| formula | space group | case | method | remark | result |
|---|---|---|---|---|---|
| Cs2RbHg3F12 | C2 | - | r²SCAN | - | mean electron mass 4.50 electron masses |
| ScHfPtZn | F-43m | - | r²SCAN | - | electrons per atom (filled shells, Sc 3d) 1.9; band centre from the Fermi level (filled shells, Sc 3d) -2.58 eV; electrons per atom (filled shells, Hf 5d) 3.3; band centre from the Fermi level (filled shells, Hf 5d) -2.66 eV; electrons per atom (filled shells, Pt 5d) 8.9; band centre from the Fermi level (filled shells, Pt 5d) -4.15 eV |
| CuGa2 on an InAlAs2(110) substrate | - | - | r²SCAN | - | interface energy 0.64 J/m² |
| NaBaZrSbO6 | R-3 | - | r²SCAN | - | energy of the cheapest swap of two unlike atoms 0.29 eV |
| Rb3ReO5 | P21 | (10-1) surface | r²SCAN | - | surface energy 0.17 J/m² |
| Sr3Al2P4 | C2/c | at T = 300 K | r²SCAN | - | lattice thermal conductivity within one 100 nm grain (a) 1.6 W/(m K); lattice thermal conductivity within one 100 nm grain (b) 1.7 W/(m K); lattice thermal conductivity within one 100 nm grain (c) 1.4 W/(m K) |
| Pb3O4(100) (Pbam) contacted by Mo3Ga(110) (Pm-3n) | - | - | r2SCAN+rVV10 with HSE06 band edges | this method failed a lab check: a barrier's change between two metals on one substrate | electron barrier -0.00239 eV; hole barrier 1.74 eV |
| CuZnTe2 | I-42d | - | r2SCAN+rVV10 | - | states at the Fermi level 0.63 per eV per atom |
| InGa2P2As | I-4m2 | at 3 GPa | DD-RSH-CAM | - | theoretical smallest direct gap 1.766 eV |
| NdRh3C | Pm-3m | - | r²SCAN | - | plasma energy 2.6 eV; root mean square Fermi speed 0.54 ×10⁶ m/s; states of both spins at Fermi level 0.13 per eV per atom; electron phonon coupling lambda 0.22; transport electron phonon coupling 0.16; phonon energy below which half of the transport coupling lies 16 meV |
| W3SeF16 | P-1 | - | DD-RSH-CAM with spin-orbit coupling | - | theoretical band gap 3.82 eV |
| CdMoTeO6 | P-42_1m | - | BLYP | - | energy of formation -1.57 eV per atom |
| Mg2Zr7O16 | P-1 | temperature: 300 | Boltzmann equation in PET-MAD, on a structure that the potential relaxed and DFT didn't | - | share of the lattice thermal conductivity that is tunnelling between modes at 300 K by the Boltzmann equation in a learned potential 70.78 %; share of the heat-carrying phonons' scattering that is by four-phonon collisions at 300 K by the Boltzmann equation in a learned potential 8.7 %; free path beyond which half of the heat is carried at 300 K by the Boltzmann equation in a learned potential 1.1 nm; lattice thermal conductivity along a at 300 K by the Boltzmann equation in a learned potential 1.52 W/(m K); lattice thermal conductivity along b at 300 K by the Boltzmann equation in a learned potential 1.51 W/(m K); lattice thermal conductivity along c at 300 K by the Boltzmann equation in a learned potential 1.58 W/(m K) |
| PtAgCuAl | Pmmm | - | GGA-PBEsol | - | energy of formation -0.38 eV per atom |
| In4NP2As | Pm | - | TPSSh | - | volume 23.6 Å³ per atom |
| beta-Mn-type Pd3Ag2S | - | - | r²SCAN | - | elastic constant (C11) 146 GPa; elastic constant (C12) 113 GPa; elastic constant (C44) 29.5 GPa |